DFT results

* Ta$_{4}$Pt$_{3}$ in P6/mmm, at the lattice parameters of Ta$_{4}$Co$_{3}$: HSE calculated band gap E$_{g}$ 0.00 eV
* ThCu2Ge2 in I4/mmm: r²SCAN volumetric mass density 9.55 g cm⁻³
* GeSb2Te4 in Pbam: r2SCAN+rVV10 energy above the convex hull 83 meV atom⁻¹, energy of cohesion 2.84 eV atom⁻¹, volumetric mass density 5.88 g cm⁻³, heat of formation with spin-orbit effects included -0.025 eV atom⁻¹ [experiment: GeSb2Te4 (phase not stated): formation enthalpy -92 kJ/mol; GeSb2Te4 (stable, layered, R-3m): density 6.467 g/cm³ (calculated from lattice parameters)]
* BiInS3 in Pnma, (001) surface, ending in S over Bi, from the bulk band edges: r2SCAN+rVV10 surface ionization energy 6.20 eV
* Nd3OsO7 in Cmcm: r²SCAN ⟨μ$_{spin}$(Os)⟩ including induced moments 2.79 μB
* (102) Mg$_{2}$HgZnS$_{4}$ surface in I$\bar{4}$2m, top layer Mg$_{2}$HgZnS$_{4}$, then Mg$_{2}$HgZnS$_{4}$, from the bulk band edges: r²SCAN conduction band minimum below the vacuum level 4.28 eV
* rutile RuO$_{2}$: r2SCAN+rVV10 ΔE$_{f}$ -1.24 eV atom⁻¹ [experiment: formation enthalpy -304.6 kJ/mol (298 K)]
* RbNaMgP$_{2}$O$_{7}$ in Pna2$_{1}$: r²SCAN Na NQCC (absolute value) 1.87 MHz, highest Na NQR frequency 0.980 MHz, V$_{zz}$ at the Mg nucleus 1.02 ×10²¹ V/m², EFG asymmetry (Mg) 0.15, Mg NQCC (absolute value) 4.92 MHz, highest Mg NQR frequency 1.47 MHz